Computed values

With BEEF-vdW, we obtain for Na3LiSc2O4F2 in #156 a unit-cell volume of 140.6 Å³ and a number of formula units Z of 1.
With GFN1-xTB (tight binding), we obtain for alpha-silicon nitride a unit-cell volume (28 atoms) of 320.0 Å³.
Calculations on Ca3ZnSn2 in #123 with PBEsol yield a unit-cell volume of 155.6 Å³ and a number of formula units Z of 1.
Calculations on Cs2KRbS6 in #8 with PET-OMAD-S (machine-learned potential) yield a unit-cell volume of 602.8 Å³ and a number of formula units Z of 2.
Calculations on Y2C in Fd-3m with r2SCAN+SOC yield a unit-cell volume (Z = 16) of 1107 Å³.
With optB88-vdW, we obtain for Ga4Sb3P in #215 a unit-cell volume (8 atoms) of 223.2 Å³.
Calculations on KAg2PTe4 in I-42m with optPBE-vdW yield a unit-cell volume of 531.9 Å³ and a number of formula units Z of 2.
With PBEsol, we obtain for Ca6SiGeO2 in #44 a unit-cell volume of 406.3 Å³ and a number of formula units Z of 2.
With HSE06, we obtain for PdNi8CuSn2 in #156 a unit-cell volume of 149.2 Å³ and a number of formula units Z of 1.
With PBEsol, we obtain for H2ZnSiO4 in #6 a unit-cell volume of 58.76 Å³ and a number of atoms in the cell of 8.
Calculations on Ba4GaGe3 in Pmm2 with r2SCAN yield a unit-cell volume (8 atoms) of 269.7 Å³.
Calculations on hcp scandium with LDA yield a unit-cell volume (2 atoms) of 45.73 Å³.
With r2SCAN, we obtain for TbTm3(PO4)4 in #8 a unit-cell volume (48 atoms) of 557.8 Å³.
Calculations on CoFe3 in #123 with MEAM (force field) yield a unit-cell volume of 46.65 Å³ and a number of atoms in the cell of 4.
With HSE06, we obtain for Ra2Sn in #225 a unit-cell volume (12 atoms) of 649.2 Å³.
With vdW-DF-cx, we obtain for fluorite-type cobalt disilicide a unit-cell volume of 151.4 Å³ and a number of formula units Z of 4.